Calculated properties

## Zr5Co (P4/mmm, No. 123)
PET-OMat-S (machine-learned potential) results
bulk modulus B_0: 95 GPa

## YFe4Si2 (Pnnm), neutral Fe vacancy, site 4g at 0.44 0.15 0, Fe-rich
r2SCAN meta-GGA results
defect formation energy without geometry optimisation: 1.76 eV
total moment difference (final − initial): -1.6 Bohr magnetons

## Y2In2GaN5 (R-3m, No. 166)
MACE-MPA-0 (machine-learned potential) results
C44: 61.15 GPa
Hill-averaged Poisson ratio: 0.327
v_L (polycrystal): 5.763 km s⁻¹
polycrystalline shear wave velocity: 2.921 km s⁻¹
Debye temperature from elastic wave velocities: 413.7 K

## SrPdAl3(1 0 0) (I4mm, No. 107), d_slab = 10.8 Å
HSEsol results
remark: doubtful: it includes the strain energy of another functional's geometry
γ_surf: 1.17 J m⁻²